When Mn2VTa (Fm-3m) is calculated with r2SCAN meta-GGA, the net spin moment is 0.0 μB per atom.

We ran M06-HF on ordered Al0.5Ga0.5N (R3m) ((0001) in-plane biaxial strain of -1.6%) and found that its calculated bandgap is 9.8 eV.

When AgSr2LiO4 (P4/mmm) is calculated with r2SCAN meta-GGA, the CBM effective mass is 1.10 m0.

We ran HSE06+SOC on free holes in MoO3 (Pc) and found that its thermoelectric power at 600 K and a carrier density of 1e+18 cm⁻³ is 828 μV/K, its thermoelectric power at 600 K and a carrier density of 1e+19 cm⁻³ is 630 μV/K, its thermoelectric power at 600 K and a carrier density of 1e+20 cm⁻³ is 432 μV/K and its thermoelectric power at 600 K and a carrier density of 1e+21 cm⁻³ is 240 μV/K.